Computed values

| formula | space group | theory | remark | result |
|---|---|---|---|---|
| SbAsTeSe2 | P2_1/c | HSE06+D3 | - | net magnetic moment 0.00 μB per formula unit |
| Sc4VC4 | C2/m | r2SCAN | the magnetic order is undecided | magnetic moment per formula unit 0.96 μB |
| Ba3Ni2FeO8 | P21/m | r²SCAN+U | the magnetic order is undecided | magnetic moment 2.00 μB per formula unit |
| Sc7Cl10 | C2/m | r2SCAN | - | magnetic moment 0.00 μB/formula unit |
| orthorhombic YFO | Pnma | HSE06 | in its own antiferromagnetic order | net magnetic moment 0.00 μB per formula unit |
| Sc3Ru4Sn | Im-3m | PBEsol | - | total spin moment per formula unit 0.00 μB |
| Ni2HfGa | Fm-3m | HSE06+D3 | - | magnetic moment 0.46 μB per formula unit |
| Ho6HgSe4 | Cmcm | r²SCAN+rVV10 | 4f moments left out | total magnetic moment per formula unit 0.00 μB |
| Co5Ge2Si3 | P4/mmm | PBEsol | another spin order may be lower | total magnetic moment 2.62 μB/formula unit |
| Fe4O3Br6 | R3m | PBE | - | magnetic moment per formula unit 10.00 μB |
| thiospinel CuTi2S4 | Fd-3m | r2SCAN | - | total spin moment per formula unit 0.75 μB |
| Tl3BiSe3 | R3m | r²SCAN+rVV10 | - | magnetic moment 0.00 μB per formula unit |
| barium cobaltate (BaCoO3) | Cmcm | r²SCAN+U | - | net magnetic moment 0.00 μB per formula unit |
| V3B2 | P4/mbm | r2SCAN | - | net moment per formula unit 0.00 μB |
| FeAl5 | P-62m | SCAN+rVV10 | another spin order may be lower | magnetic moment 0.82 μB per formula unit |
| Co2GeAs5 | C2/m | r2SCAN | - | net magnetic moment 0.00 μB per formula unit |
| Hf2Cd2N | P-3m1 | r2SCAN | - | total magnetic moment 0.00 μB/formula unit |
| ScTiFe2Re2 | Imm2 | HSE06 | doubtful; another spin order may be lower | net magnetic moment 4.98 μB per formula unit |
| strontium copper borate (SrCu2(BO3)2) | I4/mcm | r²SCAN+U | - | magnetic moment 0.00 μB/formula unit |
| Cs15Ca16CrI16Br32 | Fmm2 | r²SCAN0 | the magnetic order is undecided | magnetic moment per formula unit 5.00 μB |
| Rb2Mg5Ga3 | I4/mmm | r2SCAN | - | total spin moment 0.00 μB per formula unit |
| Er2Cu2Pb | P4/mbm | r2SCAN | 4f moments left out | magnetic moment 0.00 μB per formula unit |
| LiBaUSe3 | P2_1/m | r²SCAN+rVV10 | - | total magnetic moment 0.00 μB per formula unit |
| BiPtIr2O6 | Cmmm | r2SCAN | - | net magnetic moment 0.00 μB per formula unit |